According to r²SCAN, Zn2Pd2Sc in C2/m, No. 12 has a mean Bader basin volume (Sc) of 10.6 Å³, a mean Bader basin volume (Pd) of 19.8 Å³ and a mean Bader basin volume (Zn) of 14.5 Å³. According to r²SCAN, CuYSi in P63/mmc, No. 194 has a resistivity at 300 K of 46.0 μΩ cm. At the r²SCAN+SOC level, hole carriers in SnKSb in P63mc, No. 186 (remark: The undoped crystal's own electrons and holes change the coefficient by 10 μV/K or more up to 10¹⁸ per cm³ at 600 K and up to 10¹⁹ at 900 K, and the second set's often at heavier doping and lower temperature too. Those values, of which some even have their sign reversed, hang on the gap, and on giving electrons and holes the same relaxation time. r2SCAN usually makes a gap too narrow. HSE06 gives these bands a gap of 0.64 eV) shows a highest power factor over relaxation time (300 K) of 3.1 ×10¹⁰ W/(m K² s), a highest power factor over relaxation time (600 K) of 9.2 ×10¹⁰ W/(m K² s) and a highest power factor over relaxation time (900 K) of 16 ×10¹⁰ W/(m K² s). At the PET-OMat-S (machine-learned potential) level, In2TlCsCl4 in P2/m, No. 10 shows a bulk modulus of 17 GPa. According to r²SCAN, the Y2Si3(131) surface in Cmcm, No. 63 has an adsorption energy of whole N2 in r2SCAN of -0.42 eV. According to r²SCAN+rVV10, C8H7FO2 in P21/c, No. 14 has a nearest neighbours (H–O) of 1.01 Å, a nearest neighbours (C–H) of 1.08 Å, a nearest neighbours (C–O) of 1.25 Å, a nearest neighbours (C–F) of 1.35 Å and a nearest neighbours (C–C) of 1.38 Å. At the r²SCAN shifted to the HSE06 gap level, AlMg14CuO16 in Pmmm, No. 47 shows a refractive index at long wavelengths of 1.70, an electronic permittivity of 2.91, a refractive index at 589 nm of 1.72, a birefringence at long wavelengths of 0.015, a birefringence at 589 nm of 0.019 and a Abbe number of 59. According to r²SCAN, Sn incorporated on the In sublattice (site 1 of 4) in In8P7As in Pmmm, No. 47 (1 in every 16 substituted) has a density of states within about 0.4 eV of the Fermi level of 0.430 states/eV per atom. At the HSE06 level, BeZnSi2N4 in Pc, No. 7 shows a volume of 9.3 Å³ per atom. At the r²SCAN level, Zr6CN2 in P-31m, No. 162 shows a volume of 16.7 Å³ per atom. According to MS0, AuKBr2 in P63/mmc, No. 194 (remark: doubtful) has a hole mass (harmonic mean over directions) of 1.974 m_e. According to r²SCAN, La6Ge3N2 in I4/mmm, No. 139 has a net magnetic moment of 0.00 μB per atom.